Within r²SCAN, Pb2V2O5(SeO3)2 (P-1) is found to have a cell volume (Z = 2) of 480.1 Å³.
Within GGA-PBEsol, ZrNiGe2 (zirconium nickel germanide) (P4/nmm) is found to have a unit-cell volume of 126.1 Å³ and a number of formula units Z of 2.
Within GGA-PBEsol, BaZn2 (Imma) is found to have a cell volume of 292.7 Å³ and a number of atoms in the cell of 12.
Within revPBE, LiBiO3 (lithium bismuth oxide) (R-3) is found to have a unit cell volume (hexagonal axes) of 411.1 Å³ and a number of formula units Z of 6.
the Pd-Pt compound PdPt5 (C2/m) was studied in HSE, where its unit cell volume equals 180.8 Å³, its number of formula units Z equals 2 and its volume per atom equals 15.07 Å³.
the Ni-Pd-Pt-In compound NiPdPtIn (F-43m) was studied in r²SCAN, where its unit cell volume equals 243.2 Å³ and its number of formula units Z equals 4.
Hg2AgAlTe4 (mercury silver aluminum telluride) (I-42m) was studied in r²SCAN, where its unit cell volume (Z = 2) equals 528.8 Å³.
Within PET-OMat-S (machine-learned potential), Pd4SiGe3 (Pm) is found to have a cell volume V of 129.9 Å³ and a number of formula units Z of 1.